DFT results

Sr2ZrF8 (C2/m, no. 12); r2SCAN meta-GGA; bulk modulus B: 62 GPa
Ga2VO4 (P4_122, no. 91); r²SCAN+U; bulk modulus B: 202 GPa
Y3Mg3Ir2Cu (P-62m, no. 189); r2SCAN meta-GGA; bulk modulus B: 87 GPa
Sr3Al (P4/mmm, no. 123); DFT (PBEsol); bulk modulus B: 18 GPa